Calculated properties

Crystal, Symmetry, System, Theory, Sommerfeld constant [mJ/(mol K²)]
Ni3TiSi2, No. 187, -, PBEsol+DMFT, 19.194
TaRh, P21/m, -, PBEsol+DMFT, 3.126
Ni2PdPt2Co3, No. 47, -, PBEsol+DMFT, 210.56
ZrPd2Al, P63/mmc, -, PBEsol+DMFT, 6.948
TiZr, No. 187, periodic 3/3 multilayer, PBEsol+DMFT, 4.428
GdNiAs, P63/mmc, on the lattice of LaNiAs, PBEsol+DMFT, 3.372
AlPdIrZr, No. 216, -, PBEsol+DMFT, 4.636
NiZnYGe2, No. 119, -, PBEsol+DMFT, 2.950